Simulation summary

At the r²SCAN+rVV10 level, Ba₂AgIn₄Al₃ in No. 115 shows a unit cell volume of 262.6 Å³ and a number of atoms in the cell of 10.